Q: What does HSE06 give for Cr2B (space group I4/mcm)?
A: The volume of the unit cell (12 atoms) is 108.6 Å³ and the volume per atom is 9.051 Å³.

Task: estimate the vdW-DF2 result for La3Cu3Sb4 (space group I-43d).
Answer: volume of the conventional unit cell 1078 Å³ and number of formula units Z 4

Q: What does r2SCAN give for RbCuH2F8 (space group C2/m)?
A: The unit cell volume (Z = 2) is 336.5 Å³.

Task: estimate the r2SCAN result for LiF.
Answer: volume of the unit cell (Z = 4) 62.98 Å³ and volume per atom 7.873 Å³

Task: estimate the r2SCAN result for FeHgSn2 (space group P-3m1, trigonal).
Answer: unit cell volume 1094 Å³ and number of atoms in the cell 48

Task: estimate the PBEsol result for stannite Cu2CdGeTe4.
Answer: unit cell volume (16 atoms) 447.1 Å³

Q: What does PET-OMat-S+D3(BJ) (machine-learned potential) give for GaAl2P3 (space group Cc)?
A: The unit cell volume (24 atoms) is 485.5 Å³.

Task: estimate the r2SCAN+U result for CrVO3 (space group R-3, rhombohedral).
Answer: conventional cell volume (hexagonal axes, Z = 6) 297.9 Å³

Task: estimate the r2SCAN+rVV10 result for ZrTiNbN3 (space group P3m1, trigonal).
Answer: unit cell volume 64.88 Å³ and number of formula units Z 1

Task: estimate the r2SCAN result for Y2MnRh4B4 (space group Fmmm, orthorhombic).
Answer: unit cell volume 582.1 Å³, number of atoms in the cell 44 and volume per atom 13.23 Å³

Task: estimate the r2SCAN result for BaCuSbSe3 (space group P21/m, monoclinic).
Answer: volume of the conventional unit cell 329.1 Å³ and number of atoms in the cell 12

Task: estimate the r2SCAN result for TaRuCuPt3 (space group R3m, rhombohedral).
Answer: unit-cell volume (hexagonal axes, 18 atoms) 274.0 Å³